Computed values

We ran MACE-MPA-0 (machine-learned potential) on trigonal Mg3STe2 (P-3m1) and found that its cell volume (Z = 1) is 141.7 Å³ and its volume per atom is 23.61 Å³.
We ran MACE-MPA-0 (machine-learned potential) on tetragonal BeZnSe2 (P-4m2) and found that its cell volume (Z = 1) is 81.85 Å³.
We ran MACE-MPA-0 (machine-learned potential) on orthorhombic BaSrHfNbO6 (Pmmm) and found that its cell volume (Z = 1) is 142.9 Å³.
We ran r2SCAN on tetragonal Ag5FBr4 (I4/mmm) and found that its cell volume (20 atoms) is 474.2 Å³ and its volume per atom is 23.71 Å³.
We ran r2SCAN on WMo2Ni3Pd3 (Pmmn) and found that its cell volume is 243.0 Å³, its number of atoms in the cell is 18 and its volume per atom is 13.50 Å³.
When orthorhombic MnFe6Ga6 (Immm) is calculated with r2SCAN, the cell volume is 356.5 Å³, the number of formula units Z is 2 and the volume per atom is 13.71 Å³.
When Zr5Ge3 (P63/mcm) is calculated with MACE-MPA-0 (machine-learned potential), the cell volume is 316.6 Å³ and the number of formula units Z is 2.
When tetragonal CuGa2S4 (P-42m) is calculated with r2SCAN, the cell volume (Z = 1) is 142.0 Å³.
We ran r2SCAN+rVV10 on cubic TiAl3 and found that its cell volume is 61.65 Å³, its number of formula units Z is 1 and its volume per atom is 15.41 Å³.
We ran PBE on LiCoH3 (Pm-3m) and found that its cell volume is 32.85 Å³ and its number of formula units Z is 1.
We ran PBEsol on SrMoF6 (Fm-3m) and found that its cell volume is 657.5 Å³, its number of atoms in the cell is 32 and its volume per atom is 20.55 Å³.
When monoclinic CoNi3O4 (P2/m) is calculated with PET-OMat-S (machine-learned potential), the cell volume is 76.32 Å³, the number of formula units Z is 1 and the volume per atom is 9.540 Å³.